tetragonal As2 In5 N3 in I4/mmm was studied in PBEsol, where its volume of the unit cell (20 atoms) equals 349.9 Å³.
Within r²SCAN, rhombohedral Cs4 Ga12 Hg1 P4 Sb6 in R-3 is found to have a volume of the unit cell (hexagonal axes, 162 atoms) of 4283 Å³.
Within SevenNet-0 (machine-learned potential), AgCuIn4 in I422 is found to have a unit-cell volume of 263.8 Å³ and a number of formula units Z of 2.
cubic Ga6 Mn1 Sm2 in Fm-3m was studied in r²SCAN, where its unit cell volume equals 682.9 Å³, its number of atoms in the cell equals 36 and its volume per atom equals 18.97 Å³.
hexagonal Mn1 Sn1 Zr1 in P6<sub>3</sub>/mmc was studied in r²SCAN, where its unit-cell volume equals 117.5 Å³, its number of atoms in the cell equals 6 and its volume per atom equals 19.58 Å³.
Within PBEsol, gallium antimonide is found to have a unit cell volume of 228.6 Å³, a number of formula units Z of 4 and a volume per atom of 28.57 Å³.
monoclinic Nb1 S4 W1 in P2/m was studied in r2SCAN+D3(BJ), where its cell volume V (Z = 1) equals 112.8 Å³ and its volume per atom equals 18.80 Å³.
Within PET-MAD-S 1.6 (machine-learned potential), rhombohedral copper gallium telluride in R-3m is found to have a unit cell volume (hexagonal axes) of 272.0 Å³ and a number of atoms in the cell of 12.
orthorhombic As2 Fe1 V1 in Pmn2<sub>1</sub> was studied in r²SCAN, where its unit cell volume equals 119.2 Å³ and its number of formula units Z equals 2.
Within SevenNet-l3i5 (machine-learned potential), tetragonal Hf1 O6 Sr2 Ti1 in I4/m is found to have a unit cell volume (20 atoms) of 261.6 Å³ and a volume per atom of 13.08 Å³.
Within rigid-ion Morse (force field), cubic BaZrO3 in Pm-3m is found to have a volume of the conventional unit cell (5 atoms) of 73.89 Å³.
Within PBEsol, monoclinic Ag3 Au1 Cs6 I2 in C2 is found to have a volume of the unit cell of 1251 Å³ and a number of formula units Z of 2.